| formula | space group | case | theory | remark | result |
|---|---|---|---|---|---|
| AgAu5Sb | P4/mmm, no. 123 | neutral Au on the Ag site, 28-atom cell | DFT (PBEsol) | - | electronic DOS in a window of about ±0.4 eV centered on the Fermi energy 0.361 states/eV per atom |
| BRh3Sb | P-1, no. 2 | - | DFT (r2SCAN) | - | DOS(EF) 0.32 per eV per atom |
| C4H9CdCl3N2O | P21/c, no. 14 | - | r2SCAN+rVV10 | - | minimum Cd–Cl interatomic distance 2.58 Å |
| Pm-3m YZn(100) on Fm-3m LiCl(100), fit 2 | - | - | r2SCAN+rVV10 | this method failed a lab check: work of separation | separation work 0.589 J/m^2 |
| Cl6CoTlV | C2, no. 5 | - | r2SCAN+U+rVV10 | - | Co-site μ_spin magnitude (incl. SOC) 2.66 μ_B; V-site μ_spin magnitude (incl. SOC) 1.75 μ_B |
| HgBeS2 | Cm | - | DFT (r2SCAN) | - | mh* along b 0.26 m₀; hole effective mass at 13 degrees from the direction perpendicular to the ab plane 1.1 m₀; effective mass of holes at 13° to the a-axis 9.0 m₀ |
| LaRe2Si2 | Imma, no. 74 | - | DFT (r2SCAN) | metallic, and in good metals electrons carry most of the heat | bulk modulus divided by modulus of rigidity 1.45; longitudinal sound velocity 5.31 km/s; transverse sound velocity 3.19 km/s; average acoustic velocity 3.52 km/s; ΘD 396 K; theoretical minimum κL 0.93 W/(m·K) |
| Pt2GeSi | Pmc21 | - | DFT (r2SCAN) | - | DOS(EF) (with SOC) 0.23 per eV per atom |